Crystal	Space group	Functional	Remark	Result
orthorhombic NaHCl2	Pnnm, No. 58	DFT-PBEsol	-	unit cell volume (Z = 2) 166.2 Å³; volume per atom 20.77 Å³
tetragonal Sr2HfSnO6	P4/m, No. 83	DFT-PBE	-	unit cell volume 138.6 Å³; number of formula units Z 1
trigonal MgAg6Al2	P-3m1, No. 164	DFT-r2SCAN	-	unit cell volume (9 atoms) 153.8 Å³
monoclinic WSn2S4Se2	C2/m, No. 12	r2SCAN+rVV10	-	unit cell volume 410.4 Å³; number of formula units Z 2
tetragonal calcium magnesium silicide	P4/nmm, No. 129	DFT-r2SCAN	-	unit cell volume 139.8 Å³; number of atoms in the cell 6
Cs2AgInCl6 double perovskite	Fm-3m	rVV10	-	unit cell volume 1171 Å³; number of formula units Z 4
rock-salt zirconium carbide	-	DFT-PBEsol	-	unit cell volume (Z = 4) 102.0 Å³
rhombohedral Sc4In2AlN7	R3m, No. 160	PET-OMat-S (machine-learned potential)	-	unit cell volume (hexagonal axes, 42 atoms) 483.7 Å³
Mn2Ir5SiB2	P4/mbm	DFT-r2SCAN	-	unit cell volume (20 atoms) 249.6 Å³
Cu3Si	Pmm2	DFT-PBEsol	-	unit cell volume 46.47 Å³; number of formula units Z 1
orthorhombic BaSr2S3	Immm, No. 71	PET-OMat-S (machine-learned potential)	-	unit cell volume (12 atoms) 377.5 Å³
orthorhombic Ga2SbAs	Cmmm, No. 65	DFT-PBEsol	doubtful: two programs disagree under PBEsol	unit cell volume 435.2 Å³; number of formula units Z 4
Zr2Co	I4/mcm	DFT-r2SCAN	-	unit cell volume 223.4 Å³; number of atoms in the cell 12; volume per atom 18.62 Å³
tetragonal CuIn3P2S2	P-4m2, No. 115	DFT (LDA)	-	unit cell volume 182.0 Å³; number of formula units Z 1
rhombohedral Cs2Pt3HfTe6	R-3m, No. 166	r2SCAN+rVV10	-	unit cell volume (hexagonal axes, Z = 3) 1179 Å³
Zn2SnSiAs4	I-4	DFT-PBEsol	-	unit cell volume 369.6 Å³; number of formula units Z 2
orthorhombic Nb6AlSn	Amm2, No. 38	DFT-r2SCAN	-	unit cell volume 290.1 Å³; number of atoms in the cell 16; volume per atom 18.13 Å³
monoclinic Fe4PtPd	P2/m, No. 10	PET-OMat-S (machine-learned potential)	-	unit cell volume 80.04 Å³; number of formula units Z 1
ScV5C5	P2/m	DFT-r2SCAN	-	unit cell volume (66 atoms) 677.2 Å³
cubic Cs2BrCl	Fm-3m, No. 225	PBE+D3(BJ)	-	unit cell volume (16 atoms) 607.0 Å³
monoclinic Li4CrTiO6	C2, No. 5	r2SCAN+U	-	unit cell volume (24 atoms) 206.2 Å³
rhombohedral Rb2KCu3P2	R-3m, No. 166	DFT-r2SCAN	-	unit cell volume (hexagonal axes) 604.5 Å³; number of atoms in the cell 24; volume per atom 25.19 Å³
Cs2NaVI6	P-3m1	DFT-PBEsol	-	unit cell volume 410.8 Å³; number of formula units Z 1; volume per atom 41.08 Å³
tetragonal FePt2Cu	P4/mmm, No. 123	DFT-PBEsol	not the ground state	unit cell volume 53.76 Å³; number of formula units Z 1